Calculated properties

1. MnCuF6 (space group R-3, No. 148), at the lattice parameters of MnAgF6: DFT-r2SCAN mean nearest-neighbour (NN) spacing 1.850 Å, average distance from the Cu site to its 6 nearest neighbors 2.010 Å
2. Mg2Rh2Si (space group P4/mbm, No. 127): DFT-r2SCAN partial DOS of Rh 4d states at EF per eV and Rh atom 0.48, partial DOS of Si 3p states at EF per eV and Si atom 0.42
3. C4H6N6O6 (space group P-1, No. 2): DFT-HSE06 calculated minimum direct band gap 3.11 eV, calculated band gap with SOC 3.11 eV
4. vacancy-ordered double perovskite rubidium hexachlorotitanate (space group Fm-3m, No. 225): r2SCAN+rVV10 band gap pressure coefficient -36.2 meV/GPa, calculated hydrostatic deformation potential of the gap (dE_g/dlnV) 0.68 eV, calculated direct-gap volume deformation potential aV 0.62 eV, incompressibility K 18.9 GPa
5. Sb2AsS2 (space group C2/m, No. 12): r2SCAN+rVV10 second-order elastic constant C46 -1.8 GPa
6. BaCa2Si3O9 (space group P-1), holes: r2SCAN + spin-orbit coupling thermoelectric power at 300 K and a carrier density of 1e+18 cm⁻³ 732 uV/K, thermoelectric power at 300 K and a carrier density of 1e+19 cm⁻³ 533 uV/K, thermoelectric power at 300 K and a carrier density of 1e+20 cm⁻³ 333 uV/K, thermoelectric power at 300 K and a carrier density of 1e+21 cm⁻³ 122 uV/K
7. Ca3CuON2 (space group P4/mmm): DFT-HSE06 magnitude of the largest N magnetic moment within atomic spheres 0.27 μ_B, magnitude of the largest Cu magnetic moment within atomic spheres 0.24 μ_B
8. Ca2ScPt7P3 (space group I-4m2, No. 119): DFT-r2SCAN second-order elastic constant C11 237 GPa, second-order elastic constant C12 119 GPa, second-order elastic constant C13 124 GPa, second-order elastic constant C33 251 GPa, second-order elastic constant C44 64.1 GPa, second-order elastic constant C66 52.9 GPa